Bi$_{2}$Se$_{2}$S (Pnma, orthorhombic)
functional: r²SCAN+rVV10 and r²SCAN
α$_{e}$: 1.22
e⁻ polaron binding energy: 27 meV
hole Fröhlich parameter α$_{h}$: 1.20
E$_{b}$ (hole polaron): 25 meV
mean longitudinal optical phonon energy: 21 meV

ordered Mg$_{0.25}$Hg$_{0.25}$Cd$_{0.5}$Se (I-42m, tetragonal)
functional: r²SCAN+rVV10 and r²SCAN
α$_{e}$: 0.578
e⁻ polaron binding energy: 12 meV
electron polaron effective mass: 0.12 m_e
hole Fröhlich parameter α$_{h}$: 1.46
E$_{b}$ (hole polaron): 30 meV
mean longitudinal optical phonon energy: 20 meV

calcium pyrovanadate (Ca$_{2}$V$_{2}$O$_{7}$) (P-1, triclinic)
functional: r²SCAN
α$_{e}$: 18.1
hole Fröhlich parameter α$_{h}$: 6.87
mean longitudinal optical phonon energy: 61 meV

KHoS2 (R-3m)
functional: r²SCAN+rVV10 and r²SCAN
α$_{e}$: 1.91
e⁻ polaron binding energy: 71 meV
electron polaron effective mass: 0.80 m_e
hole Fröhlich parameter α$_{h}$: 2.22
E$_{b}$ (hole polaron): 83 meV
m* (hole polaron): 1.3 m_e